1. monolayer WS2 on Mg(10-10): r²SCAN+rVV10 ideal work of separation (unrelaxed) 0.487 J/m2, interlayer spacing at the contact 2.55 Å, contact work function 3.743 eV
2. SnCrNaS4 (space group Pm, No. 6): r2SCAN average spin moment m_s per Cr site including the moments it induces 3 μB
3. ZrPdF6 (space group P-31c, No. 163): r2SCAN energy above hull (E_hull) 47 meV/atom, cohesive energy 4.89 eV/atom, crystal density 4.45 g/cm3
4. Sb(SeO3)F3 (space group R-3m), (0001) surface: r²SCAN+rVV10 (remark: perhaps lowered by a distortion) γ_surf 0.09 J/m2